DFT results

1. NbW3 [Pm-3m]: PBE (remark: doubtful: the cell is unstable against strain in DFT) elastic constant C11 -32.44 GPa, elastic constant C12 390.2 GPa, elastic constant C44 -172.1 GPa